Fe13Si3 (space group Pm-3m) / DFT (r2SCAN) / hull distance: 17 meV atom⁻¹ / atomisation energy per atom: 4.82 eV atom⁻¹ / N(EF): 0.71 per eV per atom / band-structure Sommerfeld coefficient γ_band: 26.7 mJ/(mol K²) / volumetric mass density: 7.42 g/cm^3
LaAu2Si2 (space group I4/mmm) / DFT (r2SCAN) / hull distance: 0.0 meV atom⁻¹ / atomisation energy per atom: 4.72 eV atom⁻¹ / N(EF): 0.26 per eV per atom / band-structure Sommerfeld coefficient γ_band: 3.10 mJ/(mol K²) / volumetric mass density: 9.98 g/cm^3 / formation energy per atom including spin-orbit coupling: -0.713 eV atom⁻¹
Y₆ZnSe₃S₂ (space group No. 12) / DFT (r2SCAN) / hull distance: 0.0 meV atom⁻¹ / atomisation energy per atom: 5.17 eV atom⁻¹ / N(EF): 0.32 per eV per atom / band-structure Sommerfeld coefficient γ_band: 9.1 mJ/(mol K²) / volumetric mass density: 5.34 g/cm^3
Gd2AsIBr (space group P3m1) / r2SCAN+rVV10 / hull distance: 2 meV atom⁻¹ / atomisation energy per atom: 4.72 eV atom⁻¹ / N(EF): 0.35 per eV per atom / band-structure Sommerfeld coefficient γ_band: 4.10 mJ/(mol K²) / volumetric mass density: 6.50 g/cm^3 / formation energy per atom including spin-orbit coupling: -1.804 eV atom⁻¹
Ti2Mo2C3 (space group C2/m), on the lattice of Ti2Cr2C3 / PBEsol+DMFT / γ: 7.119 mJ/(mol K²)
Fr2CsH3 (space group P-3m1) / r2SCAN, harmonic / r²SCAN-calculated S_vib at 298 K: 235.2 J/(mol K) / highest optical phonon frequency at the Gamma point calculated with r2SCAN without LO/TO splitting: 693 1/cm / softest unstable phonon frequency calculated with the r2SCAN functional (negative, or 0 if there is none): 0 1/cm / r2SCAN wavenumber of the lowest Γ-point optical phonon (negative when imaginary): 26 1/cm / r²SCAN mean phonon frequency: 269 1/cm / vibrational zero-point energy at the r²SCAN level: 50.0 meV atom⁻¹
CdBeSe₂ (space group No. 8) / DFT (r2SCAN) / entropy of lattice vibrations at 50 K: 18.8 J/(mol K) / entropy of lattice vibrations at 100 K: 48.4 J/(mol K) / entropy of lattice vibrations at 200 K: 96.0 J/(mol K) / entropy of lattice vibrations at 298 K: 130.0 J/(mol K) / entropy of lattice vibrations at 600 K: 195.6 J/(mol K) / entropy of lattice vibrations at 1000 K: 245.6 J/(mol K)
BaMgPdGa (space group No. 160) / DFT (r2SCAN) / hull distance: 109 meV atom⁻¹ / atomisation energy per atom: 3.17 eV atom⁻¹ / N(EF): 0.71 per eV per atom / band-structure Sommerfeld coefficient γ_band: 6.68 mJ/(mol K²) / volumetric mass density: 5.25 g/cm^3
SrMnAuP (space group No. 129) / DFT (r2SCAN) / hull distance: 61 meV atom⁻¹ / atomisation energy per atom: 3.82 eV atom⁻¹ / N(EF): 0.39 per eV per atom / band-structure Sommerfeld coefficient γ_band: 3.72 mJ/(mol K²) / volumetric mass density: 7.10 g/cm^3 / formation energy per atom including spin-orbit coupling: -0.860 eV atom⁻¹
BaMn₂NP (space group No. 63), pressurized to 10 GPa / PBEsol+DMFT (remark: not the ground state) / γ: 52.65 mJ/(mol K²)
Ti₂Pt₂S₃Se₅ (space group No. 6), uniaxially strained by +0.75% along [001] / PBEsol+DMFT / γ: 2.15 mJ/(mol K²)
FeCoB glass (atomic ratio Fe:Co:B = 58:7:35) / DFT (r2SCAN) (remark: a learned potential made the glass) / vibrational entropy S_vib at room temperature: 2.56 k_B per atom / energy of zero-point motion: 58.9 meV atom⁻¹
ScPtSi (space group No. 62) / DFT (r2SCAN) / 300 K volume: 16.73 A^3/atom / ρ(300 K): 8.87 g/cm^3 / static-lattice bulk modulus: 157 GPa / B(0 K): 155 GPa / B(300 K): 152 GPa / constant-pressure heat capacity at room temperature: 70.2 J/(mol K)
AgNi₂VS₄ (space group No. 111) / PBEsol+DMFT / γ: 67.168 mJ/(mol K²)
Ba₃Sn₂MoO₉ (space group No. 12) / r2SCAN+U / isochoric heat capacity CV at T = 50 K: 60 J/(mol K) / isochoric heat capacity CV at T = 100 K: 156 J/(mol K) / isochoric heat capacity CV at T = 200 K: 261 J/(mol K) / isochoric heat capacity CV at T = 298 K: 309 J/(mol K) / isochoric heat capacity CV at T = 600 K: 354 J/(mol K) / isochoric heat capacity CV at T = 1000 K: 366 J/(mol K)
Pt2Al3 / DFT (r2SCAN) / ΔV/V on formation from the elements: 1.74 % / enthalpy of formation: -522.5 kJ/mol / E_hull (compound itself excluded from the hull): -28.70 kJ/mol / Young's modulus (Y): 221.200 GPa / incompressibility: 168.7 GPa / modulus of elasticity in shear: 86.3 GPa